DFT results

Formula  Space group  Theory  Result  experimental value
intermetallic Ti₂MnAu  P4/mmm  r2SCAN + spin-orbit coupling  orbital moment of Ti for c-axis magnetisation 0.001 μ_B  -
ZnAl₂O₄ spinel  Fd-3m  BEEF-vdW  bulk modulus B 187 GPa  bulk modulus 201.7 GPa (gahnite, powder, isothermal, third-order Birch-Murnaghan, unusually high K' = 7.62)